First-principles data

- chromium(III) sulfate (#148): r²SCAN+U net magnetic moment 0.00 μB per atom
- Fr3Co2Cl8 (#166): r²SCAN+U+rVV10 net magnetic moment 0.00 μB per atom
- CaMn2P2 (#139), -0.5% biaxial strain in the (001) plane: r2SCAN net magnetic moment 0.61 μB per atom
- CsTl2MnI8 (#10): r²SCAN+U+rVV10 net magnetic moment 0.39 μB per atom